lanthanum (001)/Al-ended Ti2AlC (0001) (211 MAX structure) interface by r²SCAN+rVV10 → interfacial work of separation 2.17 J m-2, work of adhesion (capped at twice the metal surface energy) 1.68 J m-2, contact angle 0 degrees, film–substrate separation 2.38 Å
lead titanate (100) [P4mm] on top of ScPtSb (100) [F-43m] by r²SCAN+rVV10 → interfacial work of separation 1.42 J m-2, shortest nearest-neighbor distance across the interface 2.04 Å, interfacial dipole shift -0.67 eV
molybdenum (110) [Im-3m] on top of Y3Ge4 (001) [Cmcm] by r²SCAN+rVV10 → interfacial work of separation 3.27 J m-2, shortest nearest-neighbor distance across the interface 2.48 Å, work function of Mo minus that of Y3Ge4 0.23 eV
AlGaN2 (010) [Pmc21] [wurtzite (10-10)] on top of yttrium phosphate (110) [I41/amd] by r²SCAN+rVV10 → interfacial work of separation 0.88 J m-2, shortest nearest-neighbor distance across the interface 1.97 Å, interfacial dipole shift 0.03 eV